First-principles data

At the DFT (r2SCAN) level, barium zirconium borate (space group R-3) shows a formation energy from the elements of -3.2 eV per atom.
At the DFT-LDA level, KNaS (space group P63/mmc) (remark: doubtful: it relaxed to a cell whose proportions differ from the given one's by over 8%) shows a formation energy from the elements of -1.2 eV per atom.
At the DFT (r2SCAN) level, NH4Mg3AlSi3O10(OH)2 (space group P21) shows a formation energy from the elements of -2.4 eV per atom.
According to DFT (r2SCAN), the Ag-In compound AgIn2 (space group Fm-3m) has a formation energy from the elements of -0.1 eV per atom.
According to DFT-LDA, the Zr-Cr-Au compound ZrCrAu8 (space group P4/m) (remark: doubtful: it includes the strain energy of another functional's geometry) has a formation energy from the elements of -0.2 eV per atom.
According to DFT (r2SCAN), marcasite-type manganese diantimonide has a formation energy from the elements of -0.1 eV per atom.
At the DFT (r2SCAN) level, the Ni-Pt-Zn compound Ni4PtZn3 (space group Pmma) shows a formation energy from the elements of -0.2 eV per atom.
According to r2SCAN+U, perovskite YbNiO3 (space group P21/c) has a formation energy from the elements of -2.3 eV per atom.